Calculated properties

Calculations on Ca2LaSe3 in Immm with HSE yield a lowest Γ-point phonon frequency excluding acoustic modes (imaginary reported as negative) of 86.99 cm-1.